Computed values

compound & space group & case & theory & remark & result \\
\hline
Ga$_{4}$Rh$_{5}$Mn & P4/mmm & - & r2SCAN with spin–orbit coupling & - & spin part of the magnetisation 0.40 T \\
LaHPo & P-6m2 & interstitial Po & r2SCAN with HSE06 band edges & further charges may be stable & (-1/0) level relative to the valence band maximum 1.69 eV; (-1/0) level's depth below the conduction band minimum 0.55 eV \\
a-Al$_{20.6}$Zr$_{14.3}$Hf$_{1.8}$O$_{63.2}$ & - & - & r2SCAN+rVV10 & a learned potential made the glass & volumetric mass density 4.53 g/cm3 \\
Ag$_{3}$CuBr$_{4}$ & P$\bar{4}$3m & - & PBEsol & - & electron band mass 0.13 m_e \\
SnZn$_{3}$Au$_{4}$Sr$_{2}$ & P$\bar{4}$m2 & - & r²SCAN & - & Sr-site V$_{zz}$ 1.54 ×10²¹ V/m²; asymmetry parameter η of the Sr EFG tensor 0.59; magnitude of C$_{Q}$(Sr) 11.4 MHz; highest Sr NQR frequency 1.84 MHz; Sn-site V$_{zz}$ -7.71 ×10²¹ V/m²; asymmetry parameter η of the Sn EFG tensor 0.00 \\
BeAg2GeSe4 & I-4, #82 & - & HSE06 & - & theoretical E$_{g}$ (direct) 1.69 eV; theoretical SOC-corrected band gap 1.64 eV \\
C$_{12}$H$_{30}$N$_{4}$O$_{4}$ & P$\bar{1}$ & - & r2SCAN+rVV10 & - & number of 2p electrons per nitrogen atom in filled states 4.2; centroid of the occupied N 2p PDOS (E$_{VBM}$ = 0) -4.50 eV \\
TeSe$_{2}$ & C2 & - & r2SCAN+rVV10 & - & rms vibrational amplitude of tellurium along a single axis at T = 0 K 0.044 Å; rms vibrational amplitude of selenium along a single axis at T = 0 K 0.049 Å \\